Formula & Space group & Case & Functional & Remark & Result \\
\hline
LiBi$_2$IrO$_6$ & P2$_1$/c & - & r2SCAN & - & hole eff. mass (14° from ab-plane normal) 1.6 m0; effective mass of holes in the b direction 1.9 m0; hole mass 14° off the a-axis 2.0 m0 \\
zinc-blende GaP & F-43m & Ga vacancy & HSE06 & further charges may be stable & trap level E$_t$ − E$_v$ (1+/3+) 0.42 eV; trap depth E$_c$ − E$_t$ (1+/3+) 1.84 eV; trap level E$_t$ − E$_v$ (2-/1+) 1.06 eV; trap depth E$_c$ − E$_t$ (2-/1+) 1.21 eV; trap level E$_t$ − E$_v$ (3-/2-) 1.30 eV; trap depth E$_c$ − E$_t$ (3-/2-) 0.97 eV \\
SiSeS & Cmmm & - & r²SCAN and r²SCAN+rVV10 & - & static ε$_r$ 5.8 \\
Y$_2$Pd$_2$Ag$_3$ & C2/m & - & r2SCAN & - & density of electronic states at ε$_F$ 0.43 per eV per atom \\